r2SCAN meta-GGA run on Li2Ca2Si2O7 (P6122) finished: root mean square atomic displacement (O, ∥ c, 298 K) = 0.090 angstrom, root-mean-square displacement of oxygen perpendicular to the c axis at 298 K = 0.089 angstrom
HSE06 hybrid DFT run on NbCoCuIn (F-43m) finished: computed VBM–CBM gap = 0.33 eV
r²SCAN+SOC run on Ba5Hf4S13 (I4/mmm), holes (remark: The undoped crystal's own electrons and holes change the coefficient by 10 μV/K or more up to 10¹⁹ per cm³ at 900 K, and the second set's often at heavier doping and lower temperature too. Those values hang on the gap, and on giving electrons and holes the same relaxation time. r2SCAN usually makes a gap too narrow. HSE06 gives these bands a gap of 1.37 eV) finished: Seebeck coefficient at 600 K and a carrier concentration of 1e+18 cm⁻³ = 723 μV/K, Seebeck coefficient at 600 K and a carrier concentration of 1e+19 cm⁻³ = 528 μV/K, Seebeck coefficient at 600 K and a carrier concentration of 1e+20 cm⁻³ = 330 μV/K, Seebeck coefficient at 600 K and a carrier concentration of 1e+21 cm⁻³ = 130 μV/K
r2SCAN meta-GGA run on NiSnSb (Pmn2₁) finished: C44 = 74.9 GPa, C55 = 35.0 GPa, C66 = 67.0 GPa